First-principles data

monoclinic NaEuBO3 [C2/m] / r2SCAN / mean Bader charge (Na): 0.87 e / mean Bader charge (Eu): 1.59 e / mean Bader charge (B): 2.37 e / mean Bader charge (O): -1.61 e
monoclinic TlCdVBr6 [C2] / r2SCAN+U+rVV10 / mean Bader charge (Tl): 0.73 e / mean Bader charge (Cd): 1.09 e / mean Bader charge (V): 1.64 e / mean Bader charge (Br): -0.58 e